Calculated properties

* glaserite-type K3ScV2O8: r²SCAN second-order elastic constant C11 141 GPa, second-order elastic constant C12 38.8 GPa, second-order elastic constant C13 17.1 GPa, second-order elastic constant C33 95.2 GPa, second-order elastic constant C44 19.3 GPa, second-order elastic constant C14 -6.2 GPa
* RbYS4 (space group P4/nbm): r²SCAN heat of formation -1.43 eV per atom
* Co3Pd (space group #139): r²SCAN magnetization M 1.54 μB/atom
* La2SiO4I2 (space group P-1): r²SCAN+rVV10 second-order elastic constant C45 -0.3 GPa, second-order elastic constant C46 0.6 GPa, second-order elastic constant C56 1.0 GPa